Simulation summary

## tetragonal Ba2RhN2 in #139
DFT-r2SCAN results
reflectivity for light of wavelength 450 nm: 33 %
reflectivity for light of wavelength 550 nm: 33 %
reflectivity for light of wavelength 633 nm: 29 %
reflectivity for light of wavelength 650 nm: 29 %